Calculated properties

| crystal | symmetry | method | result |
|---|---|---|---|
| FrBiBr6 | R-3 | PET-MAD-S 1.6 (machine-learned potential) | unit cell volume (hexagonal axes, 24 atoms) 853.9 Å³; volume per atom 35.58 Å³ |
| cubic Cu3MnSe4 | P-43m | r2SCAN+rVV10 | cell volume 167.0 Å³; number of formula units Z 1 |
| trigonal TiPt2S2Se4 | P3m1 | r2SCAN+D3(BJ) | cell volume 189.0 Å³; number of atoms in the cell 9 |
| CsCl-type PbS | - | r²SCAN | unit-cell volume 48.12 Å³; number of atoms in the cell 2 |
| BaLaPd4As4 | C2/m | GGA-PBEsol | volume of the unit cell 394.6 Å³; number of formula units Z 2 |
| RbKBr2 | R-3m | HSE | cell volume (hexagonal axes, 12 atoms) 476.0 Å³ |
| Y2NiZnC | P4/mmm | MACE-MPA-0 (machine-learned potential) | unit-cell volume (Z = 1) 91.04 Å³; volume per atom 18.21 Å³ |
| orthorhombic Fe2CoNi | Cmcm | PET-OMat-S (machine-learned potential) | unit cell volume 183.0 Å³; number of atoms in the cell 16 |